Simulation summary

| Formula | Symmetry | System | Method | Remark | Result |
|---|---|---|---|---|---|
| MnNiAs | Pnma, orthorhombic | - | DFT (r2SCAN) | - | average Bader charge of Mn 0.92 e; average Bader charge of Ni -0.09 e; average Bader charge of As -0.83 e |
| Ga2SnCl8 | C2/m, monoclinic | - | r²SCAN+rVV10 | - | energy above hull (E_hull) 26 meV per atom; cohesive energy of the solid 3.15 eV atom⁻¹; ρ_calc 2.96 g/cc; formation energy with SOC -1.323 eV atom⁻¹ |
| TaWReS6 | Cm | - | DFT (LDA) | doubtful: it includes the strain energy of another functional's geometry | formation energy -1.0 eV atom⁻¹ |
| ScHf3Pt2 | Pmc2_1, orthorhombic | - | DFT (r2SCAN) | - | ρ × λ (worst axis) 39.9 ×10⁻¹⁶ Ω m² |
| Si0.18B0.49C0.06N0.27 glass (density 2.467 g/cm³) | - | - | r²SCAN+rVV10 | a learned potential made the glass; this method failed its lab check; its conductivities tend to be low | thermal conductivity (Allen-Feldman, 100 K) 0.432 W/mK; thermal conductivity (Allen-Feldman, 150 K) 0.704 W/mK; thermal conductivity (Allen-Feldman, 200 K) 0.919 W/mK; thermal conductivity (Allen-Feldman, 250 K) 1.08 W/mK; thermal conductivity (Allen-Feldman, 400 K) 1.36 W/mK; thermal conductivity (Allen-Feldman, 500 K) 1.45 W/mK |
| SrS3 (strontium trisulfide) | Aea2, orthorhombic | - | hybrid DFT (HSE06) | - | calculated band-gap energy 2.0 eV |
| SrTiN2 | P4/nmm, tetragonal | Cr incorporated on the Ti sublattice | r²SCAN with HSE06 band edges | further charges may be stable | 0–0 transition energy for electron capture starting from charge state +2 1.64 eV; relaxation energy for electron capture in charge state +2 0.39 eV; average phonon energy for electron capture in charge state +2 84 meV; lower bound on the electron–phonon coupling strength (Huang–Rhys S) for electron capture at defect charge +2 4.7; free-to-bound emission peak (radiative electron capture, initial q = +2) 1.24 eV |
| Er2Mg | I4/mmm, tetragonal | - | DFT (r2SCAN) | - | bulk modulus B 44 GPa |
| Ni3Te4 | R-3m, rhombohedral | - | DFT (LDA) | - | mean density of states in a window of roughly ±0.2 eV centred on EF 0.537 states/eV per atom |
| InP/CdS0.8125Se0.1875 on InP(110) | - | - | HSE06+SOC | - | valence band offset (InP relative to CdS0.8125Se0.1875) 0.737 eV; calculated band gap Eg of InP 1.38 eV; calculated band gap Eg of CdS0.8125Se0.1875 1.91 eV |
| LiTaSiO5 | P2_1/c, monoclinic | - | DFT (r2SCAN) | - | band-gap shift per unit pressure 14.9 meV/GPa; calculated hydrostatic deformation potential of the gap (dE_g/dlnV) -1.97 eV; calculated derivative of the smallest direct gap with respect to ln V -1.97 eV; B 132 GPa |
| ScMgIr4Ga2 | P4/mmm, tetragonal | - | DFT (r2SCAN) | - | perceptual lightness L* 76; CIE 1976 a* coordinate -4; yellowness (b*) 0.00; C* (CIELAB color) 4 |
| Mg2Au3Ag4 | C2/m, monoclinic | under an applied pressure of 10 GPa | DFT (r2SCAN) | - | volume per atom 16 Å³ per atom |
| LiInMo3O8 | P3m1, trigonal | - | r²SCAN+U | - | mean on-site interatomic force constant (IFC) for Li 102 N/m; mean on-site interatomic force constant (IFC) for In 232 N/m; mean on-site interatomic force constant (IFC) for Mo 588 N/m; mean on-site interatomic force constant (IFC) for O 244 N/m |
| SnTe2 (tin ditelluride) | P-3m1, trigonal | - | r²SCAN+rVV10 | - | mean imaginary dielectric constant ε₂ due to interband transitions at wavelengths of 800 to 2500 nm 14 |
| K2AgMgF6 | P4/mmm | - | DFT (r2SCAN) | - | electron DOS effective mass 4.0 m₀; NC (300 K) 2e+20 per cm³; hole effective mass 2.4 m₀; valence-band density-of-states effective mass 3.3 m₀; hole effective density of states (Nv) at 300 K 1.5e+20 per cm³; spacing between the uppermost valence band and the next one of like spin 1.03 eV |
| Na3Tm2BiS6 | C2/m, monoclinic | - | DFT (r2SCAN) | - | electron DOS effective mass 1.2 m₀; NC (300 K) 3.2e+19 per cm³; gap to the next-higher conduction band 0.24 eV; hole effective mass 1.4 m₀; valence-band density-of-states effective mass 5.4 m₀; hole effective density of states (Nv) at 300 K 3.1e+20 per cm³ |
| Bi2O2Te | I4/mmm | O vacancy, in the growth that favours it most | r²SCAN with HSE06 band edges | further charges may be stable | E_form at the VBM (q = +2) 0.52 eV |
| FePd2Pt5 | I4/mmm, tetragonal | - | DFT (r2SCAN) | - | unscreened Drude plasma frequency ħω_p 5.07 eV; lowest principal unscreened plasma frequency 4.03 eV; −Re(ε)/Im(ε) at a wavelength of 633 nm 0.67; solar absorptance at zero transmittance 25 %; luminous transmittance of a 10 nm thick film 15 %; width of the hyperbolic region 0.00 eV |
| gadolinium orthoferrite (GdFeO3) | - | - | hybrid DFT (HSE06) | the highest polar mode's | transverse optical phonon frequency at the Γ point 544 cm⁻¹ |
| Cm InGa3N4(010) [wurtzite (11-20)]/I4/mmm Sr4As2O(001) interface | - | - | r²SCAN+rVV10 with HSE06 band edges | - | valence band offset (InGa3N4 relative to Sr4As2O) -1.33 eV; conduction band offset (InGa3N4 relative to Sr4As2O) -0.895 eV |
| HfTi2Sn | Pmmm, orthorhombic | - | PET-MAD-S 1.6 (machine-learned potential) | - | bulk modulus B 105 GPa |
| MgSc2Rh | P4/mmm, tetragonal | in the unit cell of MgSc2Co | DFT (PBEsol) | - | mean density of states in a window of roughly ±0.2 eV centred on EF 0.688 states/eV per atom |
| YIr2GeP | I4mm, tetragonal | - | AM05 | - | mean density of states in a window of roughly ±0.2 eV centred on EF 0.345 states/eV per atom |
| Fe3Ir | Immm, orthorhombic | - | DFT (r2SCAN) | - | net spin moment 2.4 μB per atom |
| RbCuGa2Br8 | P-3, trigonal | - | r²SCAN+rVV10 shifted to the HSE06 gap | - | static index of refraction (electronic only) 1.91; high-frequency dielectric constant 3.63; index of refraction at 589 nm 1.96; birefringence Δn at long wavelengths 0.018; birefringence at a wavelength of 589 nm 0.022; Abbe number Vd 22 |
| ordered Hf0.5Ti0.5Ge2 | Amm2, orthorhombic | -2.4% biaxial strain parallel to (001) | DFT (PBEsol) | - | lowest q = 0 optical phonon frequency ν_opt (minus sign if imaginary) 96.92 cm⁻¹ |
| AuI (gold monoiodide) | P4_2/ncm, tetragonal | (101) slab, top layer half a layer of Au, then I, from the bulk band edges | r²SCAN+rVV10 | - | conduction band minimum below the vacuum level 3.8 eV |
| YTi2Fe3 | P4/mmm, tetragonal | - | hybrid DFT (HSE06) | - | calculated band-gap energy 0.0 eV |
| CsFeTiSe3 | P2_1/m, monoclinic | - | r²SCAN+rVV10 | - | Vzz(Cs) -9.70 ×10²¹ V/m²; EFG asymmetry (Cs) 0.66; size of the Cs NMR quadrupolar coupling CQ 0.804 MHz; highest NQR transition frequency for Cs 0.164 MHz; Vzz(Fe) -2.15 ×10²¹ V/m²; EFG asymmetry (Fe) 0.61 |
| InHf4Te8 | R-3m | - | r²SCAN+rVV10 | - | closest Hf–Te contact distance 2.87 Å; closest In–Te contact distance 3.16 Å |
| Cr2Rh5 | - | (001) film, about 10 Å thick ({11-23} on the underlying hexagonal axes), with Ir for the outermost Rh | DFT (PBEsol) | - | electron work function 4.8 eV |